Computed values

| formula | symmetry | functional | remark | result |
|---|---|---|---|---|
| hexagonal TiFe$_{6}$Ge$_{6}$ | P6/mmm | DFT (PBEsol) | other calculations of this phase find no net moment | net magnetic moment 10.56 μB/formula unit |
| orthorhombic monocalcium aluminate | Pmmn | r2SCAN meta-GGA | - | total magnetic moment 0.00 μB per formula unit |
| Heusler Ni$_{2}$MnSn | - | r2SCAN meta-GGA | - | magnetic moment 4.43 μB per formula unit |
| monoclinic SrCu$_{2}$F$_{6}$ | P2$_{1}$/c | r2SCAN+rVV10 | - | magnetic moment 1.00 μB per formula unit |